Computed values

We ran DFT-r2SCAN on Ni and Y on each other's sites in FeB-type YNi [Pnma] (charge: 0) and found that its formation energy of a pair of neighbouring anti-site defects is 4.22 eV.
We ran HSE12 on Zr6PdIn [Pm-3] and found that its calculated bandgap energy is 0.00 eV.
We ran r²SCAN+rVV10 on amorphous Ge8Sb8Te84 (remark: a learned potential made the glass) and found that its material density is 5.67 g/cc.
When Ag3Au4CdIn [P-1, No. 2] (P-1 atomic arrangement with 67% mixed pairs) is calculated with DFT-HSE06 (remark: doubtful: it includes the strain energy of another functional's geometry), the energy relative to the Cm ordering is -0.772 meV/atom.
When Bi3Se4(0001) covered by NiGe(001) is calculated with r²SCAN+rVV10, the work of interfacial separation is 1.25 J/m^2, the minimum atom–atom distance between film and substrate is 2.35 Å and the contact potential is -0.358 eV.
We ran r²SCAN+rVV10 on AgBiSnS3 [P21/m] (remark: without LO-TO splitting) and found that its highest optical phonon frequency at Γ is 279 cm-1.
We ran DFT-HSE06 on F8Na2NiPb [Cmmm, No. 65] and found that its calculated bandgap energy is 2.73 eV.
We ran DFT-r2SCAN on dilute F incorporated on the P sublattice in NbP [I4_1md, No. 109] and found that its ΔH_sol at saturation is 2.70 eV and its solute misfit volume is -3.7 Å³ per solute atom.
We ran DFT-r2SCAN on Ag5Mg7Y [Imm2, No. 44] and found that its mean atomic volume is 20.2 Å3/atom.
When OZn [P6_3mc, No. 186] (T = 300 K) is calculated with DFT-r2SCAN, the lattice heat conductivity is 35 W m-1 K-1, the isotope-pure lattice thermal conductivity (LTC) is 38 W m-1 K-1, the lattice thermal conductivity κL for 100 nm grains is 17 W m-1 K-1, the phonon thermal diffusivity is 12 mm²/s, the CV/V is 2.81 MJ/(m³ K) and the Cv-weighted anharmonic phonon linewidth as % of frequency is 0.73. In experiments on OZn (wurtzite, P63mc), the thermal conductivity is 60 W/(m K) (300 K).
When holes in In3LaTe6Y2 [C2/m, No. 12] is calculated with HSE06+SOC, the maximum S²σ/τ at room temperature is 1.6 ×10¹⁰ W/(m K² s), the maximum S²σ/τ at 600 K is 4.3 ×10¹⁰ W/(m K² s) and the maximum S²σ/τ at 900 K is 7.5 ×10¹⁰ W/(m K² s).
We ran DFT-HSE06 on O4Sn3Zn [Fm-3m, No. 225] and found that its mean atomic volume is 16.1 Å3/atom.